Calculated properties

formula	space group	theory	result
WSi (tungsten silicide)	P4/nmm	r2SCAN meta-GGA	unit-cell volume 56.07 Å³; number of formula units Z 2; volume per atom 14.02 Å³
Cs4BiSbO5	P-1	r2SCAN+rVV10	volume of the unit cell (22 atoms) 575.7 Å³
A7 Sb	-	DFT (PBEsol)	unit cell volume (hexagonal axes) 178.8 Å³; number of atoms in the cell 6
BaAuSbSe3	P21/m	r2SCAN+rVV10	cell volume V 330.4 Å³; number of atoms in the cell 12
Sc2Sb (scandium antimonide)	P4/nmm	HSE06 hybrid DFT	cell volume V 138.2 Å³; number of formula units Z 2; volume per atom 23.03 Å³
HfTa2C2 (hafnium tantalum carbide)	R-3m	DFT (PBEsol)	conventional cell volume (hexagonal axes, Z = 3) 195.6 Å³
TaRu3B (tantalum ruthenium boride)	Pm-3m	r2SCAN meta-GGA	unit cell volume (5 atoms) 66.30 Å³; volume per atom 13.26 Å³
AgPdZn2 intermetallic	P4/mmm	MS-B86bl	unit-cell volume 58.22 Å³; number of atoms in the cell 4